Simulation summary

formula; symmetry; case; functional; isomer shift against Ru metal (Ru) [mm/s]; quadrupole coupling (Ru) [mm/s]; field gradient Vzz (Ru) [×10²¹ V/m²]; field gradient's asymmetry (Ru)
Y3RuPd2; P4/mmm, no. 123; 99Ru Mössbauer spectrum; r²SCAN; -0.10; 0.33; 4.30; 0.00